Simulation summary

| Compound | Space group | Functional | Remark | Result |
|---|---|---|---|---|
| rhombohedral CdPbSTe | R3m | PBE | - | unit cell volume (hexagonal axes) 332.1 Å³; number of formula units Z 3 |
| orthorhombic NiPt3Fe4 | Pmmm | EAM (force field) | - | unit cell volume 98.29 Å³; number of atoms in the cell 8 |
| thortveitite-type In2Ge2O7 | C2/m | PBEsol | - | unit cell volume (Z = 2) 286.2 Å³; volume per atom 13.01 Å³ |
| rhombohedral CdHgSTe | R3m | revTPSS | - | unit cell volume (hexagonal axes) 368.6 Å³; number of formula units Z 3 |
| tetragonal MoGeSi | P4/mmm | PBEsol | - | unit cell volume (6 atoms) 84.09 Å³; volume per atom 14.02 Å³ |
| cubic Mg2O | Fd-3m | r2SCAN | - | unit cell volume (Z = 16) 641.8 Å³ |
| tetragonal PbCs2Br2ClI | I4mm | PET-OMAD-S (machine-learned potential) | - | unit cell volume (Z = 2) 620.7 Å³; volume per atom 44.33 Å³ |
| La3TiAl2O9 | P-3m1 | PBEsol | - | unit cell volume (Z = 1) 167.2 Å³ |
| Mn5Fe2Ni3 | P4/mmm | MEAM (force field) | - | unit cell volume (10 atoms) 118.2 Å³ |
| monoclinic MoBaO3Br2 | Cm | r2SCAN+rVV10 | - | unit cell volume 297.5 Å³; number of formula units Z 2 |
| trigonal NiRuCaO6 | P312 | r2SCAN | - | unit cell volume 107.2 Å³; number of formula units Z 1 |
| tetragonal GaAuSe2 | I-42m | PBEsol | - | unit cell volume 412.8 Å³; number of formula units Z 4 |
| cubic Lu2SrS4 | Fd-3m | MACE-MPA-0 (machine-learned potential) | - | unit cell volume (56 atoms) 1526 Å³; volume per atom 27.26 Å³ |
| monoclinic SnInAg | Cm | PBEsol | - | unit cell volume (6 atoms) 135.1 Å³ |
| Cs2SnSb2 | Ibam | rev-vdW-DF2 | - | unit cell volume (Z = 4) 936.0 Å³; volume per atom 46.80 Å³ |
| rhombohedral Pd2SrGe | R-3m | r2SCAN | - | unit cell volume (hexagonal axes) 262.3 Å³; number of atoms in the cell 12 |
| LiAuCl2 | I-42d | r2SCAN | - | unit cell volume 368.4 Å³; number of atoms in the cell 16 |
| Fe2PtPdNi2 | P4/mmm | PBEsol | - | unit cell volume 74.11 Å³; number of formula units Z 1 |
| AgCu4NiSn2 | Pmm2 | r2SCAN | - | unit cell volume (8 atoms) 116.9 Å³; volume per atom 14.61 Å³ |
| cubic PbLu3S4 | Pm-3m | r2SCAN | - | unit cell volume (Z = 1) 168.9 Å³ |
| SrHOI | P63mc | r2SCAN | - | unit cell volume (Z = 2) 182.4 Å³ |
| KCl | - | r2SCAN+rVV10, at 300 K with vibrations | - | unit cell volume 250.0 Å³; number of atoms in the cell 8 |
| CsZn4P2As | P4/mmm | r2SCAN | - | unit cell volume (8 atoms) 176.4 Å³ |
| orthorhombic GaSc3N4 | Pmmm | LDA | - | unit cell volume 84.22 Å³; number of atoms in the cell 8 |
| tetragonal Ti2SrBaO6 | I4mm | r2SCAN | - | unit cell volume (20 atoms) 249.1 Å³ |
| monoclinic AlWO4 | C2/m | PET-OMat-S (machine-learned potential) | doubtful | unit cell volume (24 atoms) 253.4 Å³ |
| ZrTiVSe6 | Cm | r2SCAN+D3(BJ)-ATM | - | unit cell volume (Z = 2) 422.3 Å³; volume per atom 23.46 Å³ |
| tetragonal CuPtTi4 | P4/mmm | EAM (force field) | - | unit cell volume (6 atoms) 98.02 Å³ |
| ZnFeO(AsO4) | P212121 | r2SCAN+U | - | unit cell volume (32 atoms) 407.7 Å³ |
| cubic Ra3AsBr3 | Pm-3m | r2SCAN+rVV10 | - | unit cell volume (7 atoms) 311.0 Å³ |
| hexagonal HCoOCl | P63mc | PBEsol | - | unit cell volume 96.19 Å³; number of atoms in the cell 8 |
| trigonal Y2O2CN2 | P-3m1 | r2SCAN | - | unit cell volume 97.37 Å³; number of formula units Z 1 |